With DFT (r2SCAN), we obtain for Pt4CuZn8 [Pmm2] a real part of the dielectric function at 633 nm of -8.8 and an imaginary part of the relative permittivity at 633 nm of 15. With DFT (r2SCAN), we obtain for La<sub>4</sub>GaCBi [Cmcm] a real part of the dielectric function at 633 nm of 5.2 and an imaginary part of the relative permittivity at 633 nm of 15. Calculations on GaPtTi<sub>6</sub> [Pm-3] with DFT (r2SCAN) yield a real part of the dielectric function at 633 nm of -14 and an imaginary part of the relative permittivity at 633 nm of 19.